compound & space group & functional & remark & result \\
\hline
BaScO$_{3}$ & Pm-3m & r2SCAN & - & net moment 1.0 μB/formula unit \\
TeS & P3$_{2}$21 & r2SCAN+D4 & - & magnetic moment 0.00 μB per formula unit \\
SrCaRu$_{2}$O$_{6}$ & P4/mmm & mTASK & another spin order may be lower & net magnetic moment 4.29 μB per formula unit \\
NaBiTi$_{2}$O$_{2}$F$_{8}$ & P1 & r2SCANh & - & total magnetic moment 0.00 μB/formula unit \\
SnSF2 & P3121 & r2SCAN+rVV10 & - & total magnetic moment 0.00 μB per formula unit \\
Sr$_{2}$CoGeO$_{6}$ & I4/mmm & r2SCAN+U & the magnetic order is undecided & magnetic moment 3.05 μB/formula unit \\
MgPtS$_{3}$ & R-3 & r2SCAN+rVV10 & - & net magnetic moment 0.00 μB/formula unit \\
Sn$_{2}$SiO$_{6}$ & P4$_{2}$22 & r2SCAN+rVV10 & - & total magnetic moment per formula unit 0.00 μB \\
Cr$_{3}$Se$_{4}$ & P-1 & HISS & - & total spin moment per formula unit 0.00 μB \\
BiTi$_{8}$O$_{7}$ & Cmmm & r2SCAN & - & magnetic moment per formula unit 0.90 μB \\
La$_{4}$Ge$_{3}$ & I-43d & r2SCAN+rVV10 & - & magnetic moment per formula unit 0.00 μB \\
LiAl$_{3}$O$_{2}$N$_{2}$ & P-3m1 & r2SCAN & - & M$_{tot}$ 0.00 μB per formula unit \\
rock-salt vanadium(II) oxide & Fm-3m & AM05 & in its own antiferromagnetic order & magnetic moment per formula unit 0.00 μB \\
MgBeF$_{4}$ & I-4 & r2SCAN & - & magnetic moment 0.00 μB per formula unit \\
L12 uranium trialuminide & - & PBEsol & not the ground state & magnetic moment per formula unit 2.24 μB \\
Ba$_{4}$Ga$_{2}$HfTeO$_{12}$ & R-3m & HSEsol & - & net magnetic moment 0.00 μB/formula unit \\